First-principles data

Task: estimate the HSE06 result for substitutional Mg on the Hf site in monoclinic HfO₂.
Answer: total magnetisation (charge state 0) 0 μB and total magnetisation (charge state -2) 0 μB